compound	space group	method	magnetic moment [μB per formula unit]
NbH₂P₂O₆	P1̄, No. 2	r2SCAN+rVV10	0.00
AlCr	Cmcm, No. 63	DFT-LDA	0.00
In₃AsO₇	P2₁/m, No. 11	r2SCAN meta-GGA	0.00
Rh₂BaGe₂	I4/mmm, No. 139	r2SCAN meta-GGA	0.00